DFT results

Compound; Space group; Method; Result
C6H16Cl6N4O4Re; P-1; r2SCAN+rVV10; "V_zz at the Re nucleus 5.95 ×10²¹ V/m²; η of the EFG at Re 0.73; magnitude of C_Q(Re) 279 MHz; highest ν_NQR(Re) 77.2 MHz"
La3Ni2Pt13; P6/mmm; r²SCAN; "V_zz at the Ni nucleus 1.83 ×10²¹ V/m²; η of the EFG at Ni 0.00; magnitude of C_Q(Ni) 7.17 MHz; highest ν_NQR(Ni) 3.59 MHz"
Ti2Ni2RhIrAl2; P-4m2; r²SCAN; "V_zz at the Al nucleus 0.133 ×10²¹ V/m²; η of the EFG at Al 0.52; magnitude of C_Q(Al) 0.471 MHz; highest ν_NQR(Al) 0.135 MHz"
Sc8CO3N3; R-3m; r²SCAN; "V_zz at the C nucleus -0.09 ×10²¹ V/m²; η of the EFG at C 0.00; V_zz at the O nucleus -0.94 ×10²¹ V/m²; η of the EFG at O 0.96; magnitude of C_Q(O) 0.584 MHz; highest ν_NQR(O) 0.155 MHz"
Dy2PdGe6; Cmce; r²SCAN; "V_zz at the Pd nucleus -4.46 ×10²¹ V/m²; η of the EFG at Pd 0.07; magnitude of C_Q(Pd) 71.2 MHz; highest ν_NQR(Pd) 21.3 MHz"
LaRhGa11; C2/m; r²SCAN; "V_zz at the La nucleus 6.98 ×10²¹ V/m²; η of the EFG at La 0.50; magnitude of C_Q(La) 34.8 MHz; highest ν_NQR(La) 7.26 MHz; V_zz at the Rh nucleus 1.34 ×10²¹ V/m²; η of the EFG at Rh 0.26"
CaFeV(P2O7)2; P1; r2SCAN+U; "V_zz at the V nucleus -7.79 ×10²¹ V/m²; η of the EFG at V 0.46; magnitude of C_Q(V) 9.79 MHz; highest ν_NQR(V) 2.05 MHz"
ordered AgIn1.5Ga4.5; Immm; r²SCAN; "V_zz at the Ag nucleus 3.17 ×10²¹ V/m²; η of the EFG at Ag 0.77"
ordered K0.5Li0.5HgBr3; R-3; r2SCAN+rVV10; "V_zz at the K nucleus 0.15 ×10²¹ V/m²; η of the EFG at K 0.00; magnitude of C_Q(K) 0.218 MHz; highest ν_NQR(K) 0.109 MHz; V_zz at the Li nucleus 0.007 ×10²¹ V/m²; η of the EFG at Li 0.00"
HfTiSnC; P63mc; r²SCAN; "V_zz at the Hf nucleus 12.1 ×10²¹ V/m²; η of the EFG at Hf 0.00; magnitude of C_Q(Hf) 988 MHz; highest ν_NQR(Hf) 212 MHz; V_zz at the Ti nucleus 1.63 ×10²¹ V/m²; η of the EFG at Ti 0.00"
MgV5O10; P1; r2SCAN+U; "V_zz at the Mg nucleus 2.32 ×10²¹ V/m²; η of the EFG at Mg 0.52; magnitude of C_Q(Mg) 11.1 MHz; highest ν_NQR(Mg) 3.19 MHz"
Co(OH)F; R3m; r2SCAN+U+rVV10; "V_zz at the F nucleus -0.39 ×10²¹ V/m²; η of the EFG at F 0.00"